DFT results

According to r2SCAN, CeReB₄ (cerium rhenium boride) in Pbam has a states at Fermi level with spin-orbit coupling of 0.33 per eV per atom.
According to r2SCAN+U, the (112̄0) facet of MgZnCoF₆ (magnesium zinc cobalt fluoride) in P3̄1c (top layer 3 F, then MgZnCo) has a tensile surface stress averaged over directions of 1.0 N/m.
At the r2SCAN level, BaZnAl intermetallic in P6̄m2 shows a unscreened plasma energy of free electrons of 4.32 eV, a least unscreened plasma energy over polarisations of 1.80 eV, a lowest plasmon of 9.46 eV, a plasmonic quality −ε1/ε2 at 633 nm of 0.95, a sunlight absorbed by an opaque piece of 42 % and a daylight through a 10 nm film of 52 %.
According to r2SCAN+rVV10 with HSE06 band edges, the Cu(111)/SnS(100) contact (remark: this method failed a lab check: a barrier's change between two metals on one substrate) has a hole barrier of 0.86 eV.
According to r2SCAN + spin-orbit coupling, n-type carriers in MgS (magnesium sulfide) in R3m has a Seebeck coefficient at 300 K (doping 1e+18 per cm³) of -330 μV/K, a Seebeck coefficient at 300 K (doping 1e+19 per cm³) of -149 μV/K and a Seebeck coefficient at 300 K (doping 1e+20 per cm³) of -39 μV/K.
According to r2SCAN, La₈GaGe₂ (lanthanum gallium germanide) in C2/m has a formation energy of -0.5 eV per atom.
At the PBEsol level, the (111) facet of Mg₆Ga₂N (magnesium gallium nitride) in Fm3̄m (film thickness 5.0 Å) (remark: doubtful) shows a density of states within about 0.2 eV of the Fermi level of 0.469 states/eV per atom.
According to r2SCAN+rVV10 shifted to the HSE06 gap, K₃Pr₂DyTe₆ (potassium praseodymium dysprosium telluride) in C2/m has a refractive index at 589 nm (perpendicular to the ab plane) of 2.61, a refractive index at 589 nm (along b) of 2.95 and a refractive index at 589 nm (along a) of 2.95.
According to r2SCAN, Nb3Fe8Al in P3m1 has a log moment slope with log volume of 1.41 and a hydrostatic bulk modulus of 162 GPa.
According to r2SCAN, Mo₂FeB₂ (molybdenum iron boride) in Immm has a log moment slope with log volume of 2.93 and a hydrostatic bulk modulus of 284 GPa.
At the r2SCAN+rVV10 level, C₂H₇CeO₈S in P1̄ shows a field gradient Vzz (S) of -0.99 ×10²¹ V/m², a field gradient's asymmetry (S) of 0.87, a quadrupole coupling size (S) of 1.66 MHz and a highest NQR line (S) of 0.929 MHz.
At the PBEsol level, RbRhS2 in R-3m (remark: doubtful) shows a mean electronic relative permittivity of 10.48, a mean lattice thermal conductivity at 300 K of 9.493 W/(m K), a lattice thermal conductivity across the c axis at 300 K of 12.21 W/(m K), a lattice thermal conductivity along the c axis at 300 K of 4.050 W/(m K), a mean lattice thermal conductivity at 300 K with a single isotope of each element of 9.678 W/(m K) and a long-wavelength refractive index (mean over directions) of 3.237.
At the r2SCAN+rVV10 with HSE06 band edges level, a fluorine-on-oxygen substitution in alpha-PtO₂ in P6₃mc (2a position, fractional coordinates 0, 0, 0.11, equilibrated with the crystal's decomposition phases) shows a formation energy with Fermi level at valence band top (charge +1) of -0.13 eV, a formation energy with Fermi level at valence band top (charge 0) of 1.37 eV and a formation energy with Fermi level at valence band top (charge -1) of 3.92 eV.
According to HSE06 + spin-orbit coupling, Ba₃BN₃ in P4/mmm has a undoped carriers of each sign (900 K) of 2.8e+16 per cm³.
According to HSE06, CuAlGaS₃Br in Cm ([001]–[010] shear strain: +4.5%) has a calculated band gap of 2.5 eV.
According to r2SCAN+rVV10, La6OsI10 in P-1 has a mean Bader charge (La) of 1.57 e, a mean Bader charge (Os) of -2.57 e and a mean Bader charge (I) of -0.69 e.